Computed values

| Formula | Space group | System | Functional | Remark | Result |
|---|---|---|---|---|---|
| ErSi | Cmcm | neutral vacancy on the silicon sublattice (VSi), Si-rich conditions | r2SCAN | - | formation enthalpy 2.71 eV |
| SrPb$_2$Ge$_2$O$_7$(0001) surface | R$\bar{3}$c | - | r2SCAN | - | surface energy γ 0.59 J m⁻² |
| ilmenite-type CuVO$_3$ | R$\bar{3}$ | chlorine incorporated on the oxygen sublattice (Cl$_\text{O}$), growth conditions most conducive to defect formation | r²SCAN with HSE06 band edges | further charges may be stable | formation energy at the VBM for charge state +1 1.18 eV; formation energy at the VBM for charge state 0 2.17 eV; formation energy at the VBM for charge state -1 3.68 eV |
| Y$_2$PtGe$_6$ | Amm2 | - | r2SCAN | - | ρλ figure of merit along the worst transport axis 55.3 ×10⁻¹⁶ Ω m² |